{"compound": "MnCo2CuN", "space_group": "P2/m, No. 10", "system": "Ni-on-Cu substitution, 1 in 6", "method": "hybrid DFT (HSE06)", "DOS near EF (about ±0.4 eV) [states/eV per atom]": 0.164, "spin polarization around the Fermi energy [%]": -48.77, "net spin magnetization integrated over the cell [μB]": 44.43, "largest single-site spin moment (m_max) [μB]": 3.582}
{"compound": "orthorhombic Cu2GeSe3", "space_group": "Imm2", "system": "-1% biaxial strain in the (001) plane", "method": "PET-MAD-S 1.6 (machine-learned potential)", "energy relative to the unstrained structure [meV atom⁻¹]": 0.911, "average in-plane stress (σxx + σyy)/2 (tensile > 0) [GPa]": -0.678}
{"compound": "(1 1 0)-oriented TiAu2Zn surface", "space_group": "Fm-3m, No. 225", "system": "terminated by TiAu2Zn over TiAu2Zn", "method": "DFT (r2SCAN)", "direction-averaged surface stress (tensile positive) [N/m]": 2.1}
{"compound": "W2Mo", "space_group": "Cmmm, No. 65", "method": "EAM (force field)", "min. optical phonon freq. at Γ (imag. as negative) [1/cm]": 117.9}
{"compound": "Zr2ON2", "space_group": "P1, No. 1", "method": "r²SCAN shifted to the HSE06 gap", "direct-transition absorption onset at α = 1 × 10⁴ cm⁻¹ [eV]": 3.30, "calculated absorption onset relative to the band gap [eV]": 0.47, "direct-transition absorption onset at α = 10 × 10⁴ cm⁻¹ [eV]": 3.89, "direct absorption coefficient at 589 nm [per μm]": 0.00, "ideal solar cell efficiency for a 0.5 μm thick absorber with direct absorption only [%]": 2.4}
{"compound": "Cu8As3Se", "space_group": "Pmma", "method": "DFT (r2SCAN)", "heat of formation [eV per atom]": 0.00}
{"compound": "GaSbAs2", "space_group": "R-3m, No. 166", "system": "on the lattice of GaAlAs2", "method": "PET-MAD-S 1.6 (machine-learned potential)", "min. optical phonon freq. at Γ (imag. as negative) [1/cm]": 101.6}
{"compound": "C12H8Cu2N4S3", "space_group": "P2/c, No. 13", "method": "r²SCAN+rVV10", "B0 [GPa]": 16}
{"compound": "Bi3Al5O12", "space_group": "Ia-3d, No. 230", "system": "Cr-on-Al substitution, site 24d at 0.38 0 0.25", "method": "r²SCAN with HSE06 band edges", "remark": "further charges may be stable", "number of singly occupied orbitals in the +3 charge state": 0.00, "number of singly occupied orbitals in the +2 charge state": 1, "number of singly occupied orbitals in the +1 charge state": 2, "number of singly occupied orbitals in the 0 charge state": 3, "number of singly occupied orbitals in the -1 charge state": 4, "number of singly occupied orbitals in the -3 charge state": 4}
{"compound": "TaW", "space_group": "Cmmm", "method": "DFT (r2SCAN)", "volume per atom [Å^3/atom]": 16.8}
{"compound": "MgHf2In5", "space_group": "Pbam, No. 55", "method": "DFT (r2SCAN)", "DOS at EF [per eV per atom]": 0.37}
{"compound": "ordered In0.875Al0.125P", "space_group": "F-43m, No. 216", "method": "r²SCAN and r²SCAN+rVV10", "remark": "signs depend on the cell's orientation", "linear electrooptic coefficient r41 (electronic only) [pm/V]": 2.59}